Computed values

r2SCAN with spin–orbit coupling predicts that Hg2ZnO3 (Cmc21) (remark: The undoped crystal's own electrons and holes change the coefficient by 10 μV/K or more up to 10²⁰ per cm³ at 300 K, up to 10²⁰ at 600 K and up to 10²¹ at 900 K, and the second set's often at heavier doping and lower temperature too. Those values, of which some even have their sign reversed, hang on the gap, and on giving electrons and holes the same relaxation time. r2SCAN usually makes a gap too narrow. HSE06 gives these bands a gap of 0.08 eV) has a undoped carriers of each sign (300 K) of 1.1e+19 per cm³, a undoped carriers of each sign (600 K) of 4.9e+19 per cm³ and a undoped carriers of each sign (900 K) of 1e+20 per cm³.
r²SCAN predicts that O4Zr3 (I-4m2) has a density of 6.54 g/cm³, a cohesive energy of 7.04 eV/atom and a states at Fermi level of 0.482 per eV per atom.
HSE06 predicts that interstitial H in Ba2InGaO5 (Imma) has a transition level above valence band (+1/-1) of 2.45 eV and a transition level below conduction band (+1/-1) of 0.46 eV.
r2SCAN+rVV10 with HSE06 band edges gives Yb(110) on top of BaO(100), lattice match 2 (remark: this method failed a lab check: a barrier's change between two metals on one substrate) an electron barrier of -0.0119 eV and a hole barrier of 3.24 eV.